{"formula": "K₈Au₆O", "sg": "R3̄, No. 148", "xc": "DFT (r2SCAN)", "closest K–O contact distance [Å]": 2.62, "closest Au–Au contact distance [Å]": 2.95, "closest K–Au contact distance [Å]": 3.22}
{"formula": "LaMnAgSi₂", "sg": "I4̄m2, No. 119", "xc": "DFT (r2SCAN)", "closest Si–Si contact distance [Å]": 2.41, "closest Ag–Si contact distance [Å]": 2.58, "closest Mn–Si contact distance [Å]": 2.58, "closest La–Si contact distance [Å]": 3.25}
{"formula": "NaBa3TaS6", "sg": "R-3c", "xc": "r²SCAN+rVV10", "closest Ta–S contact distance [Å]": 2.47, "closest Na–S contact distance [Å]": 2.88, "closest Ba–S contact distance [Å]": 3.16}
{"formula": "FeRh9Pt2", "sg": "P4/mmm", "xc": "DFT (r2SCAN)", "closest Fe–Rh contact distance [Å]": 2.66, "closest Rh–Rh contact distance [Å]": 2.66, "closest Rh–Pt contact distance [Å]": 2.69}
{"formula": "Y₂Cu₄InGe₃", "sg": "P4̄m2, No. 115", "xc": "DFT (r2SCAN)", "closest Cu–Ge contact distance [Å]": 2.34, "closest Cu–In contact distance [Å]": 2.57, "closest Y–Ge contact distance [Å]": 3.07}
{"formula": "CaZnHf₂N₄", "sg": "Cmcm, No. 63", "xc": "DFT (r2SCAN)", "closest Zn–N contact distance [Å]": 1.95, "closest Hf–N contact distance [Å]": 2.10, "closest Ca–N contact distance [Å]": 2.39}
{"formula": "Fe₆Pd₁₂Cu", "sg": "R3̄, No. 148", "xc": "DFT (r2SCAN)", "closest Fe–Pd contact distance [Å]": 2.62, "closest Pd–Cu contact distance [Å]": 2.74}
{"formula": "Heusler Pd₂MnSb", "sg": "Fm3̄m, No. 225", "xc": "DFT (r2SCAN)", "closest Pd–Mn contact distance [Å]": 2.79, "closest Pd–Sb contact distance [Å]": 2.79}
{"formula": "C₇H₉BO₃", "sg": "P2₁/c, No. 14", "xc": "r²SCAN+rVV10", "closest H–O contact distance [Å]": 0.97, "closest C–H contact distance [Å]": 1.08, "closest C–O contact distance [Å]": 1.36, "closest B–O contact distance [Å]": 1.37, "closest C–C contact distance [Å]": 1.38}
{"formula": "Sr₃Mg₂Cu₂Sb₄", "sg": "P3̄m1, No. 164", "xc": "r²SCAN+rVV10", "closest Cu–Sb contact distance [Å]": 2.64, "closest Mg–Sb contact distance [Å]": 2.81, "closest Sr–Sb contact distance [Å]": 3.34}
{"formula": "Na2ThUSe4", "sg": "P2/m", "xc": "r²SCAN+rVV10", "closest Th–Se contact distance [Å]": 2.95, "closest U–Se contact distance [Å]": 2.95, "closest Na–Se contact distance [Å]": 2.98}
{"formula": "Lu₂GeO₅", "sg": "P2₁/c, No. 14", "xc": "DFT (r2SCAN)", "closest Ge–O contact distance [Å]": 1.73, "closest Lu–O contact distance [Å]": 2.18}
{"formula": "CaAlTaO₅", "sg": "P2₁/c, No. 14", "xc": "DFT (r2SCAN)", "closest Al–O contact distance [Å]": 1.75, "closest Ta–O contact distance [Å]": 1.96, "closest Ca–O contact distance [Å]": 2.31}
{"formula": "Mg₂SiO₄", "sg": "Cmc2₁, No. 36", "xc": "DFT (r2SCAN)", "closest Si–O contact distance [Å]": 1.71, "closest Mg–O contact distance [Å]": 2.00}
{"formula": "La₂Zn₃Ga₅", "sg": "P4̄m2, No. 115", "xc": "DFT (r2SCAN)", "closest Zn–Ga contact distance [Å]": 2.46, "closest Zn–Zn contact distance [Å]": 2.54, "closest Ga–Ga contact distance [Å]": 2.61, "closest La–Ga contact distance [Å]": 3.29}
{"formula": "ScPaSe₄", "sg": "C2/m, No. 12", "xc": "r²SCAN+rVV10", "closest Sc–Se contact distance [Å]": 2.71, "closest Pa–Se contact distance [Å]": 2.73}
{"formula": "NiPt₉Al₂", "sg": "P4/mmm, No. 123", "xc": "DFT (r2SCAN)", "closest Pt–Al contact distance [Å]": 2.73, "closest Ni–Pt contact distance [Å]": 2.74, "closest Pt–Pt contact distance [Å]": 2.74}
{"formula": "Y3Co5B2", "sg": "P4/mbm", "xc": "DFT (r2SCAN)", "closest Co–B contact distance [Å]": 2.10, "closest Y–B contact distance [Å]": 2.80, "closest Y–Co contact distance [Å]": 2.82}
{"formula": "V3Mn", "sg": "Cmcm", "xc": "DFT (r2SCAN)", "closest V–Mn contact distance [Å]": 2.52}
{"formula": "wesselsite (SrCuSi₄O₁₀)", "xc": "DFT (r2SCAN)", "closest Si–O contact distance [Å]": 1.59, "closest Cu–O contact distance [Å]": 1.92, "closest Sr–O contact distance [Å]": 2.53}
{"formula": "KNa₅Te₃", "sg": "Cmcm, No. 63", "xc": "r²SCAN+rVV10", "closest Na–Te contact distance [Å]": 3.02, "closest Na–Na contact distance [Å]": 3.13, "closest K–Te contact distance [Å]": 3.66}
{"formula": "SrCuCmS₃", "sg": "Cmcm, No. 63", "xc": "DFT (r2SCAN)", "closest Cu–S contact distance [Å]": 2.32, "shortest Cm–S bond length [Å]": 2.79, "closest Sr–S contact distance [Å]": 3.00}
{"formula": "LiCePo₂", "sg": "R3̄m, No. 166", "xc": "r²SCAN+rVV10", "closest Li–Po contact distance [Å]": 3.14, "closest Ce–Po contact distance [Å]": 3.27}
{"formula": "MgMnGe", "sg": "P4/nmm, No. 129", "xc": "DFT (r2SCAN)", "closest Mn–Ge contact distance [Å]": 2.56, "closest Mg–Ge contact distance [Å]": 2.73}
{"formula": "Ti4GaSb", "sg": "P4/mcc", "xc": "DFT (r2SCAN)", "closest Ti–Ti contact distance [Å]": 2.65, "closest Ti–Ga contact distance [Å]": 2.69, "closest Sb–Sb contact distance [Å]": 2.72}
{"formula": "Ge2ICl3", "sg": "C2/m", "xc": "r²SCAN+rVV10", "closest Ge–Cl contact distance [Å]": 2.34, "closest Ge–I contact distance [Å]": 2.85}
{"formula": "Pd₂NiGa", "sg": "Fm3̄m, No. 225", "xc": "DFT (r2SCAN)", "closest Pd–Ga contact distance [Å]": 2.60, "closest Pd–Ni contact distance [Å]": 2.60}
{"formula": "AgBiSeF₂", "sg": "Cmcm, No. 63", "xc": "DFT (r2SCAN)", "closest Bi–F contact distance [Å]": 2.35, "closest Ag–Se contact distance [Å]": 2.45}
{"formula": "ordered Hf₀.₅Zr₀.₅S₃", "sg": "Pm, No. 6", "xc": "r²SCAN+rVV10", "closest S–S contact distance [Å]": 2.07, "closest Hf–S contact distance [Å]": 2.58, "closest Zr–S contact distance [Å]": 2.61}
{"formula": "Ag₂NpI₆", "sg": "R3, No. 146", "xc": "r²SCAN+rVV10", "closest Np–I contact distance [Å]": 3.00, "closest Ag–I contact distance [Å]": 3.02}
{"formula": "Y₂AgC", "sg": "P2₁/m, No. 11", "xc": "DFT (r2SCAN)", "closest Y–C contact distance [Å]": 2.48, "closest Y–Ag contact distance [Å]": 3.04}
{"formula": "K₄BaNp₃O₁₂", "sg": "Im3̄m, No. 229", "xc": "DFT (r2SCAN)", "closest Np–O contact distance [Å]": 1.88, "closest Ba–O contact distance [Å]": 2.50, "closest K–O contact distance [Å]": 3.10}